Computed values

Q: What does r2SCAN give for IrPdSnZn [I-4m2, #119]?
A: The average Bader volume of Ir is 19.9 Å^3, the average Bader volume of Pd is 16.2 Å^3, the average Bader volume of Zn is 11.1 Å^3 and the average Bader volume of Sn is 14.9 Å^3.

Q: What does r2SCAN give for CaLaPdSi2 [C2/m, #12]?
A: The elastic stiffness constant C44 is 48.8 GPa, the elastic stiffness constant C55 is 47.6 GPa, the elastic stiffness constant C66 is 38.2 GPa, the elastic stiffness constant C15 is -6.1 GPa, the elastic stiffness constant C25 is 0.7 GPa and the elastic stiffness constant C35 is -11.0 GPa.

Q: What does r2SCAN+rVV10 with HSE06 band edges give for V_Se in Se3Y2 [Fddd, #70] (site 16e at 0.37 0.12 0.12) (remark: further charges may be stable)?
A: The no. of unpaired electrons for defect charge +2 is 0.00 and the no. of unpaired electrons for defect charge +1 is 1.

Q: What does r2SCAN give for Ca2MgAg [Amm2]?
A: The plasma energy is 4.88 eV, the vF,rms is 6.28 ×10⁵ m/s, the electrical resistivity times electron MFP is 13.9 ×10⁻¹⁶ Ω m², the ωp,min is 4.41 eV, the maximum plasma energy ħω_p is 5.60 eV and the ρλ product along the best axis is 11.0 ×10⁻¹⁶ Ω m².

Q: What does r2SCAN+rVV10 give for AgFO2 [Cmcm, #63]?
A: The bulk modulus divided by modulus of rigidity is 1.92, the vl is 2.37 km/s, the S-wave velocity VS is 1.31 km/s, the average sound velocity is 1.46 km/s, the TD is 185 K and the minimum phonon thermal conductivity is 0.50 W/m-K.

Task: estimate the r2SCAN result for MnRuSnTa [F-43m, #216].
Answer: compression modulus 236 GPa

Task: estimate the r2SCAN result for La6Al2CO [Fm-3m].
Answer: volume per atom 26.9 Å3/atom

Task: estimate the DD-RSH-CAM result for Sn_W in 2H-Se2W.
Answer: ZPL position for electron capture by a center of charge 0 0.90 eV, lattice relaxation energy for electron capture by the 0 charge state 0.06 eV, Eem (radiative e⁻ capture, initial charge 0) 0.85 eV and photoluminescence linewidth at 300 K for recombination of a conduction-band electron with the defect in charge state 0 0.13 eV

Task: estimate the r2SCAN result for ScSiTi [P-62m, #189].
Answer: volume per atom 18.0 Å3/atom

Q: What does HSE06 give for Ca4LaYN4 [P2/m]?
A: The calculated E_gap is 0.00 eV.

Q: What does r2SCAN+rVV10 give for BiGaLu2S6 [P21/m, #11]?
A: The energy above the convex hull is 14 meV per atom, the crystal binding energy relative to isolated atoms is 4.79 eV/atom, the mass per unit volume is 5.65 g cm⁻³ and the ΔEf with SOC is -1.439 eV/atom.

Task: estimate the WC result for Ag2InS2Se [Cc, #9] (+2% biaxial strain in the (001) plane) (remark: doubtful: the average over energy may be far from the value at the Fermi level itself, and can even change the other way).
Answer: density of states within about 0.4 eV of the Fermi energy 0.489 states/eV per atom

Task: estimate the r2SCAN+rVV10 result for Pnma NiSi(001) on P21/c HfO2(10-1) (remark: this method failed a lab check: work of separation).
Answer: work of separation per unit area 1.91 J/m2

Task: estimate the r2SCAN result for GdYAgIn [F-43m].
Answer: unscreened Drude ħω_p 2.04 eV, lowest bulk plasmon energy 11.72 eV, percentage of solar radiation absorbed by an opaque slab 47 %, daylight transmission at 10 nm thickness 29 % and average interband ε₂ between 800 and 2500 nm 34

Q: What does HSE06+D3 give for C12H12Se4 [C2/m, #12] (at 4.5 GPa)?
A: The volume per atom is 9.8 Å3/atom.

Task: estimate the r2SCAN result for Al6CaPt3 [P21/m, #11].
Answer: PDOS(EF) of calcium 3d orbitals per eV per atom of Ca 0.32, PDOS(EF) of platinum 5d orbitals per eV per atom of Pt 0.13 and PDOS(EF) of aluminum 3p orbitals per eV per atom of Al 0.26

Task: estimate the r2SCAN result for CuInTi [Cmcm, #63].
Answer: magnetization M 0.00 μB/atom

Q: What does r2SCAN+rVV10 with HSE06 band edges give for Mo on Se's site in Cu2MoSe4 [P-42m] (in the growth that favours it most)?
A: The formation energy (EF = Eg/2) is 5.32 eV.

Task: estimate the r2SCAN result for 8-MnP4 [C2/c, #15].
Answer: Bader partial charge averaged over Mn sites 0.56 e and Bader partial charge averaged over P sites -0.14 e

Q: What does r2SCAN give for MnRh5Ga4 [P4/mmm]?
A: The Vzz at the Mn nucleus is 1.56 ×10²¹ V/m², the electric field gradient asymmetry η at the manganese nucleus is 0.00, the Mn NQCC (absolute value) is 12.5 MHz and the highest pure quadrupole resonance frequency of manganese is 3.75 MHz.

Q: What does r2SCAN give for Al4IrLaRh2 [R-3m, #166]?
A: The average interband ε₂ between 800 and 2500 nm is 28.

Task: estimate the r2SCAN result for NbMn2Al5 [I4/mmm].
Answer: reflectivity (450 nm) 51 %, reflectivity (550 nm) 52 %, reflectivity (633 nm) 54 % and reflectivity (650 nm) 55 %

Q: What does r2SCAN+U give for FNpO4P [Pnma, #62]?
A: The energy above the convex hull is 0.0 meV per atom and the mass per unit volume is 6.10 g cm⁻³.

Task: estimate the r2SCAN+rVV10 and r2SCAN result for STe [P1, #1] (remark: signs depend on the cell's orientation).
Answer: e11 -1.41 C/m², e12 0.31 C/m², e13 -0.34 C/m², e14 -0.23 C/m², e15 0.12 C/m² and e16 0.15 C/m²